DFT results

[DFT-LDA] Mg2CdZnO4 (I-42m), (100) surface, 11.8 Å film: surface ionization energy = 6.32 eV
[HSE06 hybrid DFT] (100)-oriented monoclinic Hf1 S4 Ti1 surface (C2/m, No. 12), top layer 2 S, then HfTi, from the bulk band edges: surface ionization energy = 6.66 eV
[HSE12] (100)-oriented tetragonal Ag1 Cl1 surface (P42/mnm, No. 136), 10.6 Å thin film: surface ionization energy = 7.28 eV; vs experimental value: Ag1 Cl1 (Fm-3m): surface ionisation energy = 6 eV (photoemission threshold)
[r2SCAN+U] (10-10)-oriented trigonal F6 Ni1 Pd1 Zn1 surface (P-31c, No. 163), top layer half a layer of Pd2F4, then ZnNiF4, from the bulk band edges: surface ionization energy = 7.68 eV
[HSE06 hybrid DFT] (001)-oriented tetragonal Hf2 In1 Pt2 Sb1 surface (I-42d, No. 122), top layer 2 Pt, then Hf2InSb, from the bulk band edges: surface ionization energy = 4.95 eV
[HSE06 hybrid DFT] (10-10)-oriented trigonal Al1 F9 Sc2 surface (P-3m1, No. 164), top layer half a layer of F, then F, from the bulk band edges: surface ionization energy = 11.88 eV
[r2SCAN+rVV10] (100)-oriented monoclinic Cu1 Te2 Y1 surface (P2/m, No. 10): surface ionization energy = 5.03 eV
[r2SCAN+rVV10] (100)-oriented monoclinic Gd1 H2 N1 O5 surface (P21, No. 4), top layer 2 O, then H, from the bulk band edges: surface ionization energy = 7.65 eV
[r2SCAN+D4] (010)-oriented monoclinic Cd3 S1 Se1 Te1 surface (Cc, No. 9), 11.3 Å thin film: surface ionization energy = 5.81 eV
[r2SCAN meta-GGA] (0001)-oriented rhombohedral Ag3 N1 O3 Se1 surface (R3c, No. 161), top layer half a layer of Ag, then 3 O, from the bulk band edges: surface ionization energy = 6.08 eV
[r2SCAN meta-GGA] (100)-oriented cubic Al4 Cu3 O12 Y1 surface (Im-3, No. 204): surface ionization energy = 5.64 eV
[r2SCAN+U] (0001)-oriented NASICON-type MnTi4(PO4)6 surface, top layer Ti, then 3 O, from the bulk band edges: surface ionization energy = 7.93 eV